DFT results

* ScAg5Si in P4/mmm, #123: r2SCAN electron-phonon resistivity at 300 K 22.7 uOhm cm
* BaMg2Si2 in I4/mmm, #139: r2SCAN electron-phonon resistivity at 300 K 65.0 uOhm cm
* Ti2As3S in P4mm: r2SCAN electron-phonon resistivity at 300 K 46.5 uOhm cm
* cesium graphite in P6/mmm, #191: r2SCAN electron-phonon resistivity at 300 K 13.0 uOhm cm
* RuPt2 in Cmcm, #63: PBEsol electron-phonon resistivity at 300 K 24.8 uOhm cm
* YLaSi2 in Pmc21, #26, in the CaLaSi2 lattice: r2SCAN electron-phonon resistivity at 300 K 55.7 uOhm cm
* Nb4AlC3 MAX phase: r2SCAN electron-phonon resistivity at 300 K 42.0 uOhm cm [measured: resistivity = 44.4 μΩ cm (ceramic, 298 K, spark plasma sintered, under 6 wt% Nb2AlC and Al3Nb impurities)]
* Pt6CuGa in Fm-3m, #225: r2SCAN electron-phonon resistivity at 300 K 34.0 uOhm cm